Computed values

Formula & Symmetry & Method & Result \\
\hline
ScNbSi$_{4}$ & F222, #22 & GGA-PBEsol & unit cell volume (24 atoms) 361.1 Å³ \\
Al$_{3}$PSe$_{3}$ & Pmm2, #25 & r2SCAN+rVV10 & unit-cell volume 163.6 Å³; number of atoms in the cell 7 \\
CdZnTe2 & P-4m2 & bond-order (force field) & volume of the unit cell 122.4 Å³; number of formula units Z 1 \\
Cs2KNaOI2 & Immm & r²SCAN & unit cell volume (Z = 2) 533.0 Å³; volume per atom 38.07 Å³ \\
La$_{5}$ZnGe$_{3}$ & P6$_{3}$/mcm, #193 & r²SCAN & unit cell volume (18 atoms) 503.3 Å³ \\
Y$_{3}$InGa$_{3}$AlN$_{8}$ & Pm, #6 & GGA-PBE & unit cell volume (Z = 1) 232.4 Å³; volume per atom 14.53 Å³ \\
GeHfO3 & Pm-3m & r²SCAN & volume of the unit cell 67.16 Å³; number of formula units Z 1 \\
BiSbTe$_{3}$ & R$\bar{3}$m, #166 & SevenNet-0+D3(BJ) (machine-learned potential) & conventional cell volume (hexagonal axes) 973.1 Å³; number of formula units Z 6 \\
Sc2CuGa3 & P3m1 & PET-OMat-S (machine-learned potential) & cell volume 105.3 Å³; number of formula units Z 1 \\
RhGe$_{2}$ & C2/m, #12 & r²SCAN & volume of the conventional unit cell 194.4 Å³; number of atoms in the cell 12; volume per atom 16.20 Å³ \\
Sc$_{4}$As$_{3}$S & Cmmm, #65 & r2SCAN+rVV10 & cell volume V (16 atoms) 314.2 Å³; volume per atom 19.64 Å³ \\
HfTiNi$_{2}$Ge$_{4}$ & P4mm, #99 & r²SCAN & cell volume 121.1 Å³; number of formula units Z 1 \\
ZnSiN2 & P3m1 & MACE-MPA-0 (machine-learned potential) & cell volume V 43.43 Å³; number of formula units Z 1 \\
WO$_{3}$ & P2$_{1}$/c, #14 & PBE+rVV10L+U & volume of the unit cell 216.8 Å³; number of atoms in the cell 16 \\
TaNbGeSi$_{3}$ & P4mm, #99 & r²SCAN & unit cell volume 89.83 Å³; number of formula units Z 1 \\
MnCoSi$_{4}$ & Cmce, #64 & r²SCAN & volume of the unit cell 593.3 Å³; number of formula units Z 8 \\